Simulation summary

With LDA, we obtain for huntite-type gadolinium ferroborate a volume of the unit cell (hexagonal axes, Z = 3) of 576.0 Å³.
Calculations on CuIrWNb in Pmm2 with BEEF-vdW yield a conventional cell volume of 60.82 Å³ and a number of atoms in the cell of 4.
Calculations on rock-salt KBr in Fm-3m with SevenNet-0+D3(BJ) (machine-learned potential) yield a unit cell volume (Z = 4) of 281.1 Å³ and a volume per atom of 35.14 Å³.
With PBE, we obtain for cadmium selenogallate (CdGa2Se4) in C2 a conventional cell volume of 380.1 Å³, a number of formula units Z of 2 and a volume per atom of 27.15 Å³.
With r2SCAN, we obtain for hexagonal molybdenum monophosphide a unit-cell volume of 28.83 Å³ and a number of formula units Z of 1.
Calculations on PtAgNaH6 in P312 with PBEsol yield a unit cell volume (9 atoms) of 100.7 Å³.
Calculations on CoBaF4 in Cmc21 with r2SCAN+U yield a unit cell volume of 358.6 Å³ and a number of formula units Z of 4.
With PBEsol, we obtain for Al4NiCo5Ti2 in I4/mmm a unit-cell volume (Z = 2) of 284.1 Å³.